formula  system  theory  interlayer binding energy of the bilayer [J m-2]
NiO₂  2D sheet, bilayer, one layer rotated by 180°, O directly above O  LDA  0.078